We ran r2SCAN+rVV10 on rhombohedral GaNb4Te8 in R3m, #160 and found that its shortest Ga–Te bond length is 2.63 Å and its shortest Nb–Te bond length is 2.71 Å. We ran r2SCAN+U on pyrochlore cerium(III) zirconate and found that its shortest Zr–O bond length is 2.10 Å and its shortest Ce–O bond length is 2.33 Å. We ran r2SCAN+U on orthorhombic NiP2TeO9 in Pnma, #62 and found that its shortest P–O bond length is 1.49 Å, its shortest Te–O bond length is 1.82 Å and its shortest Ni–O bond length is 1.99 Å. We ran r2SCAN on cubic La6Mg23Ru in Fm-3m, #225 and found that its shortest La–Ru bond length is 2.87 Å and its Mg–Mg nearest-neighbor distance is 2.99 Å. We ran r2SCAN on monoclinic La2Rh2Al in C2/c, #15 and found that its shortest Rh–Al bond length is 2.57 Å and its shortest La–Rh bond length is 3.00 Å. When Rh2ZnSn in P4/mmm is calculated with r2SCAN, the shortest Rh–Sn bond length is 2.70 Å and the shortest Rh–Zn bond length is 2.70 Å. When Dy2Cr2C3 in C2/m is calculated with r2SCAN, the shortest Cr–C bond length is 1.88 Å and the shortest Dy–C bond length is 2.46 Å. We ran r2SCAN on cubic WPd12 in Im-3, #204 and found that its shortest W–Pd bond length is 2.64 Å. We ran r2SCAN on rhombohedral Ni3Ge2 in R-3m, #166 and found that its shortest Ni–Ge bond length is 2.37 Å. We ran r2SCAN on tetragonal Ra2MnZn2As2O2 in I4/mmm, #139 and found that its shortest Mn–O bond length is 2.13 Å, its shortest Zn–As bond length is 2.57 Å and its shortest Ra–O bond length is 2.84 Å. We ran r2SCAN+rVV10 on K3Pr2AcS6 in C2/m and found that its shortest Pr–S bond length is 2.89 Å, its shortest Ac–S bond length is 2.98 Å and its shortest K–S bond length is 3.18 Å. We ran r2SCAN on monoclinic Ni3Bi4 in C2/m, #12 and found that its shortest Ni–Bi bond length is 2.64 Å and its Ni–Ni nearest-neighbor distance is 2.65 Å. We ran r2SCAN on tetragonal CaCeNb2O8 in I-4, #82 and found that its shortest Nb–O bond length is 1.87 Å, its shortest Ce–O bond length is 2.34 Å and its shortest Ca–O bond length is 2.40 Å. We ran r2SCAN on orthorhombic Sc3TiN4 in Cmmm, #65 and found that its shortest Ti–N bond length is 2.15 Å and its shortest Sc–N bond length is 2.21 Å. When triclinic ordered AmSe1.75S0.25 in P1, #1 is calculated with r2SCAN, the Se–Se nearest-neighbor distance is 2.52 Å, the shortest Am–S bond length is 2.89 Å and the shortest Am–Se bond length is 2.94 Å. When trigonal CsLaMo2O8 in P-3m1, #164 is calculated with r2SCAN, the shortest Mo–O bond length is 1.72 Å, the shortest La–O bond length is 2.40 Å and the shortest Cs–O bond length is 3.26 Å. We ran r2SCAN on orthorhombic AgMgUS4 in Imma, #74 and found that its shortest Ag–S bond length is 2.51 Å, its shortest Mg–S bond length is 2.58 Å and its shortest U–S bond length is 2.58 Å. We ran r2SCAN on orthorhombic Pd8Ga2Sn in Immm, #71 and found that its shortest Pd–Ga bond length is 2.57 Å, its Pd–Pd nearest-neighbor distance is 2.73 Å and its shortest Pd–Sn bond length is 2.73 Å. When monoclinic YAgZn11 in C2/m, #12 is calculated with r2SCAN, the Zn–Zn nearest-neighbor distance is 2.54 Å, the shortest Ag–Zn bond length is 2.57 Å and the shortest Y–Zn bond length is 3.14 Å. When Rh4CuZn3 in I4/mmm is calculated with r2SCAN, the shortest Rh–Cu bond length is 2.57 Å and the shortest Rh–Zn bond length is 2.57 Å. When BaPtZn2 in R-3m is calculated with r2SCAN, the shortest Pt–Zn bond length is 2.58 Å and the shortest Ba–Zn bond length is 3.30 Å. When monoclinic Cs3Ac(PO4)2 in P21/m, #11 is calculated with r2SCAN, the shortest P–O bond length is 1.53 Å, the shortest Ac–O bond length is 2.50 Å and the shortest Cs–O bond length is 2.99 Å. When orthorhombic Fe5Ni in Cmmm, #65 is calculated with r2SCAN, the Fe–Fe nearest-neighbor distance is 2.47 Å and the shortest Fe–Ni bond length is 2.47 Å. We ran r2SCAN+rVV10 on monoclinic C4H5DyN2O7S in P21/c, #14 and found that its shortest O–S bond length is 1.46 Å and its shortest Dy–O bond length is 2.28 Å.